nickel disulphide (space group Pnnm, No. 58) by DFT-PBEsol -> Debye temperature from elastic wave velocities 402.5 K
Li₂AgIBr₂ (space group Cmc2₁, No. 36) by r²SCAN+rVV10 -> ΔE_hull 58 meV/atom, cohesive energy per atom 2.99 eV atom⁻¹, density ρ 4.05 g/cm3, SOC-corrected formation energy -1.181 eV atom⁻¹
NaSc₂Ti₆Mo₂N₁₁ (space group R3̄m, No. 166) by DFT-r2SCAN -> E_f -1.56 eV atom⁻¹
zirconium iridium silicide (Zr₂IrSi₂) (space group C2/m, No. 12) by DFT-r2SCAN -> Zr 4d orbital occupancy per atom 3.1, DOS-weighted average of E − EF over occupied Zr 4d states -2.39 eV, Ir 5d orbital occupancy per atom 8.1, DOS-weighted average of E − EF over occupied Ir 5d states -3.72 eV, Si 3p orbital occupancy per atom 2.9, DOS-weighted average of E − EF over occupied Si 3p states -3.93 eV
NaBrF₂ (space group P6₃/mmc, No. 194) by DFT-HSE06 -> calculated band-gap energy 3.15 eV
double perovskite Ca₂AlTaO₆ by BLYP (remark: of the electrons alone, at long wavelengths) -> RI 2.06, double refraction 0.0169
Cs3Ba2PaS6 (space group C2/m) by r²SCAN+rVV10 -> nearest-neighbour Pa–S distance 2.68 Å, nearest-neighbour Ba–S distance 3.14 Å, nearest-neighbour Cs–S distance 3.44 Å
Fe₇Sb₁₀O₁₈Cl₈ (space group P1̄, No. 2) by r²SCAN+U+rVV10 -> stiffness matrix element C45 -7.5 GPa, stiffness matrix element C46 5.7 GPa, stiffness matrix element C56 -7.7 GPa
Ga7P2Bi3Sb2 (space group R3m) by PET-MAD-S 1.6 (machine-learned potential) -> mean atomic volume 27.6 A^3/atom
monoclinic zirconium(IV) oxide (space group P2₁/c, No. 14), Nb_Zr–La_Zr complex by DFT-r2SCAN -> ε(−1/0) − Ev 3.39 eV, ε(−2/−1) − Ev 3.90 eV
CdZrIrNi (space group F-43m) by optB86b-vdW -> lowest optical-branch frequency at the BZ center (negative for an imaginary mode) 123.5 cm-1
Sr₃Zn₂Al₇ intermetallic (space group R3̄m, No. 166) by DFT-r2SCAN -> unscreened Drude plasma energy 4.50 eV, minimum principal-axis bare plasma energy ħω_p,min 3.74 eV, lowest bulk plasmon energy 12.73 eV, −Re(ε)/Im(ε) at a wavelength of 633 nm 0.33, αs (opaque sample) 33 %, light transmittance τv of a 10 nm layer 18 %
gibbsite ATH (space group P2₁/c, No. 14) by r²SCAN+rVV10 -> density-of-states mass md* for holes 17 m₀, effective density of states in the valence band at room temperature 1.7e+21 cm⁻³, energy spacing of the two uppermost valence bands 0.00 eV
Cs2RbOs3O12 (space group R-3m) by DFT-r2SCAN -> E_f -1.37 eV atom⁻¹
lanthanum yttrium copper silicide (LaYCuSi₃) (space group Fmmm, No. 69) by DFT-r2SCAN -> shear modulus 72.6 GPa, elastic modulus (E) 175 GPa, Poisson ratio (ν) 0.21, density ρ 5.17 g/cm3, bulk modulus B 97.7 GPa, AU 0.14
cesium potassium silver antimonide (Cs₃K₂AgSb₂) (space group R3̄m, No. 166) by DFT-r2SCAN -> E_f -0.56 eV atom⁻¹
ScGa4AlN6 (space group P3m1) by r²SCAN+rVV10+SOC -> conduction-band effective mass 0.22 m₀
sodium lithium manganese nitride (NaLi₃MnN₃) (space group R3̄, No. 148) by DFT-r2SCAN -> ρλ product along the least favorable axis 121 ×10⁻¹⁶ Ω m², transport spin polarization Pt 100 %
Mg₅Se₄S (space group Immm, No. 71) by r²SCAN+rVV10 -> calculated band-gap energy 2.49 eV
gallium aluminum phosphide (Ga₃AlP₄) (space group P4̄3m, No. 215), (100) surface plane, terminated by half a layer of Ga, with 2 P beneath, from the bulk band edges by DFT-HSE06 -> surface ionization energy 5.43 eV
C₆H₁₁N₃O₆ (space group P1̄, No. 2) by r²SCAN+rVV10 shifted to the HSE06 gap -> RI (long-wavelength limit) 1.65, electronic dielectric constant 2.72, real part of the complex refractive index at 589 nm 1.68, Δn(λ → ∞) 0.327, birefringence at a wavelength of 589 nm 0.360, Abbe value 33
barium aluminum nitride (Ba₃Al₂N₄) (space group Pnna, No. 52) by r²SCAN+rVV10 -> calculated band-gap energy 2.01 eV
orthorhombic LNO327 (space group Cmcm, No. 63) by r²SCAN+U -> calculated band gap in the semiconducting spin channel 3.07 eV
LaMn2Si2 (space group I4/mmm) by DFT-r2SCAN -> magnetization M 0.00 μB per atom [measured: saturation moment per atom 0.616 μB (ThCr2Si2 type, powder, 4.2 K, at 20 kOe, Faraday method)]